Calculated properties

beta-Sn in I4_1/amd was studied in PET-OMat-S (machine-learned potential), where its unit cell volume equals 113.8 Å³, its number of atoms in the cell equals 4 and its volume per atom equals 28.46 Å³.